First-principles data

compound  space group  system  theory  remark  result  measured
Ni2Pt3Cu  P4/mmm  -  DFT (r2SCAN)  -  Js 0.43 T; spin polarisation at the Fermi level -57 %  -
BaCoO2Cl  Cmcm  -  DFT (r2SCAN)  -  mean local plus induced spin moment per Co atom 1.89 μ_B  -
Y8CGe3Te4  R-3m  Y_i⁰ center, simulation box of 32 atoms  r²SCAN+rVV10  doubtful: the moment doesn't fit the electron count, so bands are partly filled on this k-mesh  total magnetization of the cell 1.222 μ_B; maximum site-projected spin moment 0.183 μ_B  -
Ni2PdPt8  C2/m  -  DFT (r2SCAN)  -  calculated energy gap 0.00 eV  -
RbCsCaH4  I4mm  -  PET-MAD-S 1.6 (machine-learned potential)  -  average volume per atom 22.4 Å3/atom  -
Ba3Cu2O4Cl2  Pmma  -  DFT (r2SCAN)  -  energy above the convex hull 0.0 meV atom⁻¹; atomisation energy per atom 4.72 eV atom⁻¹; mass per unit volume 5.35 g/cm^3  density = 5.44 g/cm³ (single crystal, 127 K, X-ray density, single-crystal X-ray diffraction)
LaRh4O8  R-3m  -  DFT (r2SCAN)  -  total magnetic moment per atom 0.08 μB per atom  -
CoGeS  P21/c  -  DFT (r2SCAN)  -  mass per unit volume 6.34 g/cm^3; decomposition energy ΔEd (compound minus competing phases) 22 meV atom⁻¹; atomisation energy per atom 4.21 eV atom⁻¹  -